PET-OMat-S (machine-learned potential) predicts that RuCuAl4 (P4/nmm, No. 129) has a volume of the unit cell (Z = 2) of 198.3 Å³. SevenNet-l3i5 (machine-learned potential) gives Sr2SnPbH12 (R-3, No. 148) a volume of the conventional unit cell (hexagonal axes, 48 atoms) of 596.6 Å³ and a volume per atom of 12.43 Å³. PBEsol gives Fe4Co3Pd (I4/mmm, No. 139) a volume of the conventional unit cell of 185.1 Å³ and a number of atoms in the cell of 16. MACE-MPA-0 (machine-learned potential) gives LiFeO2 (C2/m) a unit cell volume of 78.35 Å³, a number of atoms in the cell of 8 and a volume per atom of 9.794 Å³. r2SCAN predicts that CuO (P4_2/mmc, No. 131) has a conventional cell volume (4 atoms) of 42.93 Å³. r2SCAN gives CuAl5Se8 (F-43m) a cell volume V (56 atoms) of 1172 Å³. r2SCAN gives ZrMo6S8 (P-1, No. 2) a unit-cell volume of 287.1 Å³, a number of atoms in the cell of 15 and a volume per atom of 19.14 Å³. PBEsol gives RuPt2Ni2Ga5 (P4mm, No. 99) a unit-cell volume of 133.1 Å³ and a number of atoms in the cell of 10.